DFT results

formula, symmetry, functional, result, experiment
kesterite Cu2ZnGeS4, I-4, DFT (r2SCAN), electronic contribution to the dielectric constant 8.19, "Cu2ZnGeS4 (phase not stated): electronic permittivity = 6.3 (Sellmeier extrapolation to infinite wavelength, spectroscopic ellipsometry)"
defect chalcopyrite HgGa2Se4, -, DFT (r2SCAN), electronic contribution to the dielectric constant 7.53; frequency of the softest optical mode at the Brillouin-zone center 48 cm-1; highest optical phonon frequency for q → 0 including the nonanalytic term 268 cm-1, -
hexagonal K2SiF6, P63mc, DFT (r2SCAN), electronic contribution to the dielectric constant 1.91; frequency of the softest optical mode at the Brillouin-zone center 60 cm-1; highest optical phonon frequency for q → 0 including the nonanalytic term 802 cm-1; average polar-mode frequency ⟨ω⟩ 132 cm-1, -
Rb2HfGe3O9, P63/m, DFT (r2SCAN), electronic contribution to the dielectric constant 2.97; frequency of the softest optical mode at the Brillouin-zone center 58 cm-1; highest optical phonon frequency for q → 0 including the nonanalytic term 958 cm-1, -
Na2SnF6, "P42/mnm, tetragonal", DFT (r2SCAN), electronic contribution to the dielectric constant 1.91, -
CaV2O6, "C2/m, monoclinic", DFT (r2SCAN), electronic contribution to the dielectric constant 3.74; min. optical phonon freq. 113 cm-1; highest optical phonon frequency for q → 0 including the nonanalytic term 1051 cm-1; maximum refractive index n over all polarization directions 2.07; largest principal Born effective charge of V 5.83 e, -
AgPbO2, "C2/m, monoclinic", DFT (r2SCAN), electronic contribution to the dielectric constant 6.74; frequency of the softest optical mode at the Brillouin-zone center 55 cm-1; highest optical phonon frequency for q → 0 including the nonanalytic term 572 cm-1; average polar-mode frequency ⟨ω⟩ 92 cm-1, -
HgSn2Br6, C2/m, DFT (r2SCAN), electronic contribution to the dielectric constant 5.76, -
BiRhO3, Pnma, DFT (r2SCAN), electronic contribution to the dielectric constant 12.00; frequency of the softest optical mode at the Brillouin-zone center 26 cm-1; highest optical phonon frequency for q → 0 including the nonanalytic term 583 cm-1; average polar-mode frequency ⟨ω⟩ 27 cm-1, -
SrLa4Ti4O15, "P-3c1, trigonal", DFT-PBEsol, electronic contribution to the dielectric constant 6.14; frequency of the softest optical mode at the Brillouin-zone center 46 cm-1; highest optical phonon frequency for q → 0 including the nonanalytic term 776 cm-1; average polar-mode frequency ⟨ω⟩ 122 cm-1, -
CuZnP, "F-43m, cubic", hybrid DFT (HSE06), electronic contribution to the dielectric constant 14.98; frequency of the softest optical mode at the Brillouin-zone center 112 cm-1; highest optical phonon frequency for q → 0 including the nonanalytic term 289 cm-1, -
HgAlS2, Amm2, DFT (r2SCAN), electronic contribution to the dielectric constant 6.12, -
LuThO3I, "P4/nmm, tetragonal", DFT (r2SCAN), electronic contribution to the dielectric constant 4.58, -
Na2PdS2, "Immm, orthorhombic", DFT (r2SCAN), electronic contribution to the dielectric constant 6.29, -
ThAg2P2, "P-3m1, trigonal", DFT (r2SCAN), electronic contribution to the dielectric constant 14.60; frequency of the softest optical mode at the Brillouin-zone center 78 cm-1; highest optical phonon frequency for q → 0 including the nonanalytic term 290 cm-1, -
Ca2PtTiO6, P21/c, DFT (r2SCAN), electronic contribution to the dielectric constant 7.13; frequency of the softest optical mode at the Brillouin-zone center 29 cm-1; highest optical phonon frequency for q → 0 including the nonanalytic term 779 cm-1; average polar-mode frequency ⟨ω⟩ 31 cm-1, -
Li2ThAs2, "P-3m1, trigonal", HSE06+D3, electronic contribution to the dielectric constant 10.15; frequency of the softest optical mode at the Brillouin-zone center 130 cm-1; highest optical phonon frequency for q → 0 including the nonanalytic term 429 cm-1, -
MgCuSb, "F-43m, cubic", DFT (r2SCAN), electronic contribution to the dielectric constant 13.95, -
WOBr3, "P21/c, monoclinic", DFT (r2SCAN), electronic contribution to the dielectric constant 5.43; min. optical phonon freq. 17 cm-1; highest optical phonon frequency for q → 0 including the nonanalytic term 772 cm-1; largest principal Born effective charge of W 10.33 e; maximum refractive index n over all polarization directions 2.60, -
Cs2OsWO8, "I-42m, tetragonal", DFT (r2SCAN), electronic contribution to the dielectric constant 3.05; frequency of the softest optical mode at the Brillouin-zone center -71 cm-1; highest optical phonon frequency for q → 0 including the nonanalytic term 1007 cm-1, -
ScSn3F9, "R-3, rhombohedral", DFT (r2SCAN), electronic contribution to the dielectric constant 2.95, -
BiAl(BO3)2, C2, DFT (r2SCAN), electronic contribution to the dielectric constant 2.98; frequency of the softest optical mode at the Brillouin-zone center 114 cm-1; highest optical phonon frequency for q → 0 including the nonanalytic term 1491 cm-1, -
KI3Cl2, C2, DFT (r2SCAN), electronic contribution to the dielectric constant 4.00, -
Na2MgSiS4, "I-42m, tetragonal", DFT (r2SCAN), electronic contribution to the dielectric constant 4.20; min. optical phonon freq. 75 cm-1; highest optical phonon frequency for q → 0 including the nonanalytic term 555 cm-1; vibrational frequency of sodium moving in phase with its own copies 129 cm-1, -